Computed values

Formula & Symmetry & System & Theory & Remark & Result \\
\hline
rhombohedral InSiTe$_{3}$ & No. 148 & gap: HSE06, wavelength: 589, thickness: 50 & an independent-particle absorption spectrum (r2SCAN+rVV10, shifted to HSE06's gap) & - & calculated offset of the absorption edge above E$_{g}$ 0.15 eV; spread of the absorption onset energy E$_{onset}$ between polarisations 0.16 eV; α(589 nm) 16.82 per μm; photovoltaic efficiency limit for an absorber thickness of 50 nm 17.8 %; index of refraction at 589 nm 3.85; double refraction for 589 nm light 0.563 \\
Ti4Cu5B6 & Cmmm & - & PBE & - & D$_{calc}$ 6.17 g/cm³; energy above the convex hull of competing phases 41 meV/atom; E$_{coh}$ per atom 5.71 eV per atom; density of states at the Fermi level 0.37 per eV per atom \\
cubic Nb$_{3}$CaO$_{3}$ & No. 221 & - & r²SCAN & - & D$_{calc}$ 6.94 g/cm³; energy above the convex hull of competing phases 444 meV/atom; E$_{coh}$ per atom 6.09 eV per atom; density of states at the Fermi level 0.66 per eV per atom \\
orthorhombic S$_{2}$I & No. 50 & - & r2SCAN+D4 & - & net spin moment 0.00 Bohr magnetons per atom \\
monoclinic BaPtV$_{2}$O$_{8}$ & #12 & - & r²SCAN & - & formation enthalpy -2.29 eV per atom \\
rhombohedral GaScN$_{2}$ & No. 160 & - & PBEsol & - & bulk modulus 159 GPa \\
orthorhombic ZrGeO$_{4}$ & No. 31 & - & PBE & - & calculated bandgap 1.83 eV \\
trigonal PtK$_{3}$H$_{6}$ & No. 164 & - & r²SCAN & - & volume 21.0 Å³/atom \\
rhombohedral Tl$_{3}$AsTe$_{3}$ & No. 160 & - & r²SCAN & - & volume 35.2 Å³/atom \\
tetragonal Sn$_{2}$Rb$_{2}$Po$_{7}$ & No. 127 & - & r2SCAN+rVV10 & - & formation enthalpy -0.36 eV per atom \\
B-type Sm$_{2}$O$_{3}$ & - & - & PBE & 4f moments left out & net spin moment 0.00 Bohr magnetons per atom \\
NaW2O6 & Fm-3m & - & r²SCAN & - & D$_{calc}$ 7.18 g/cm³; energy above the convex hull of competing phases 2 meV/atom; E$_{coh}$ per atom 6.12 eV per atom; density of states at the Fermi level 0.15 per eV per atom \\
cubic Be$_{2}$PtZr & No. 225 & - & r²SCAN & - & D$_{calc}$ 9.72 g/cm³; energy above the convex hull of competing phases 158 meV/atom; E$_{coh}$ per atom 5.32 eV per atom; density of states at the Fermi level 0.44 per eV per atom \\
orthorhombic BiCdCaBaAs & No. 36 & - & r2SCAN with spin-orbit coupling & - & Rashba parameter at the conduction band minimum (r2SCAN) 2.44 eV Å; r²SCAN single-axis weight of the spin polarisation at the bottom of the conduction band 98 %; overall single-axis fraction of the CBM spin texture (r2SCAN) 96 %; r2SCAN VBM valley splitting 0.000 meV \\
SmTbMn2O6 & Pmn21 & - & r2SCAN+U+rVV10 & 4f moments left out & site magnetic moment (max.) 3.34 μB; μ_0M_s 0.81 T; energy by which FM order is favored over the best competing order 4 meV per magnetic atom \\
NiAs-type SnCu & - & - & r²SCAN & - & D$_{calc}$ 8.14 g/cm³; energy above the convex hull of competing phases 11 meV/atom; E$_{coh}$ per atom 3.57 eV per atom; density of states at the Fermi level 0.31 per eV per atom \\